{"compound": "CaPb2Te3", "space_group": "No. 12", "method": "SG4", "remark": "doubtful: it includes the strain energy of another functional's geometry", "energy relative to the Immm order [meV/atom]": 4.448}